Simulation summary

crystal & symmetry & theory & result \\
\hline
Y5Sn3Se & P63/mcm & DFT (r2SCAN) & average QTAIM atomic volume of Y 17.7 Å³; average QTAIM atomic volume of Sn 42.1 Å³; average QTAIM atomic volume of Se 27.2 Å³ \\
C$_{8}$H$_{6}$Br$_{3}$NO & Pca2$_{1}$, No. 29 & r2SCAN+rVV10 & average QTAIM atomic volume of C 10.2 Å³; average QTAIM atomic volume of H 6.1 Å³; average QTAIM atomic volume of O 16.9 Å³; average QTAIM atomic volume of N 14.1 Å³; average QTAIM atomic volume of Br 34.7 Å³ \\
InLaSb$_{2}$ & P4/mmm, No. 123 & r2SCAN+rVV10 & average QTAIM atomic volume of La 22.5 Å³; average QTAIM atomic volume of In 24.9 Å³; average QTAIM atomic volume of Sb 31.5 Å³ \\
Ga$_{4}$Pt$_{4}$Y$_{3}$ & Immm, No. 71 & DFT (r2SCAN) & average QTAIM atomic volume of Y 14.8 Å³; average QTAIM atomic volume of Pt 26.1 Å³; average QTAIM atomic volume of Ga 14.8 Å³ \\